Q: What does r²SCAN+D4 give for SmThPo6 in No. 38?
A: The exfoliation energy per unit area is 18.7 meV/Å^2.